DFT results

| Compound | Space group | expt. | Theory | Remark | Result |
|---|---|---|---|---|---|
| monoclinic LaO4P | - | density 5.08 g/cm³ (monazite, calculated from cell) | DFT (r2SCAN) | - | formation energy relative to the convex hull 0.0 meV atom⁻¹; crystal binding energy relative to isolated atoms 6.41 eV atom⁻¹; crystallographic density Dx 5.03 g/cm3 |
| Bi2Se4Sr | #166 | - | r2SCAN+rVV10 | - | formation energy relative to the convex hull 37 meV atom⁻¹; crystal binding energy relative to isolated atoms 3.51 eV atom⁻¹; crystallographic density Dx 6.60 g/cm3; heat of formation with spin-orbit effects included -0.886 eV atom⁻¹ |
| Na2PdTe2 | #36 | - | r2SCAN+rVV10 | - | formation energy relative to the convex hull 29 meV atom⁻¹; crystal binding energy relative to isolated atoms 3.13 eV atom⁻¹; crystallographic density Dx 5.04 g/cm3; heat of formation with spin-orbit effects included -0.775 eV atom⁻¹ |
| BaCuO5Pr2 | #127 | - | DFT (r2SCAN) | 4f levels left out | formation energy relative to the convex hull 0.0 meV atom⁻¹; crystallographic density Dx 6.96 g/cm3; net magnetic moment excluding 4f moments 1 μB per formula unit |
| ordered Cs0.75K0.25S | #71 | - | r2SCAN+rVV10 | - | formation energy relative to the convex hull 59 meV atom⁻¹; crystal binding energy relative to isolated atoms 3.04 eV atom⁻¹; crystallographic density Dx 3.21 g/cm3 |
| ZnIn2TeS3 | P1 | - | r2SCAN+rVV10 | - | formation energy relative to the convex hull 46 meV atom⁻¹; crystal binding energy relative to isolated atoms 3.38 eV atom⁻¹; crystallographic density Dx 4.70 g/cm3; heat of formation with spin-orbit effects included -0.703 eV atom⁻¹ |
| Cl4CuRb3 | #31 | - | r2SCAN+rVV10 | - | formation energy relative to the convex hull 94 meV atom⁻¹; crystal binding energy relative to isolated atoms 3.27 eV atom⁻¹; crystallographic density Dx 2.70 g/cm3 |
| Fr2CaSnCl6 | Fm-3m | - | r2SCAN+rVV10 | - | formation energy relative to the convex hull 21 meV atom⁻¹; crystallographic density Dx 4.13 g/cm3; heat of formation with spin-orbit effects included -2.159 eV atom⁻¹ |
| O3RhSc | #63 | - | DFT (r2SCAN) | - | formation energy relative to the convex hull 42 meV atom⁻¹; crystal binding energy relative to isolated atoms 5.93 eV atom⁻¹; crystallographic density Dx 6.46 g/cm3 |
| Mo2O4Zn | #1 | - | r2SCAN+U | - | formation energy relative to the convex hull 75 meV atom⁻¹; crystallographic density Dx 6.42 g/cm3 |
| F5RbRh | #74 | - | DFT (r2SCAN) | - | formation energy relative to the convex hull 22 meV atom⁻¹; crystal binding energy relative to isolated atoms 3.69 eV atom⁻¹; crystallographic density Dx 3.90 g/cm3 |
| K2CaVCl6 | Fm-3m | - | r2SCAN+U+rVV10 | - | formation energy relative to the convex hull 47 meV atom⁻¹; crystallographic density Dx 2.37 g/cm3 |
| Br5InRb2 | #107 | - | r2SCAN+rVV10 | - | formation energy relative to the convex hull 49 meV atom⁻¹; crystal binding energy relative to isolated atoms 2.96 eV atom⁻¹; crystallographic density Dx 3.77 g/cm3 |
| C14H20N6O8S2Zn | P-1 | - | r2SCAN+rVV10 | - | formation energy relative to the convex hull 219 meV atom⁻¹; crystal binding energy relative to isolated atoms 4.60 eV atom⁻¹; crystallographic density Dx 1.78 g/cm3 |
| AcWO4F | C2/m | - | DFT (r2SCAN) | - | formation energy relative to the convex hull 49 meV atom⁻¹; crystal binding energy relative to isolated atoms 6.55 eV atom⁻¹; crystallographic density Dx 5.78 g/cm3; heat of formation with spin-orbit effects included -3.152 eV atom⁻¹ |
| C20H32O2Si4 | P-1 | - | r2SCAN+rVV10 | - | formation energy relative to the convex hull 95 meV atom⁻¹; crystal binding energy relative to isolated atoms 4.65 eV atom⁻¹; crystallographic density Dx 1.26 g/cm3 |